DFT results

rhombohedral CoZnF₆ in #148 was studied in r²SCAN+U, where its elastic stiffness C15 equals -7.9 GPa.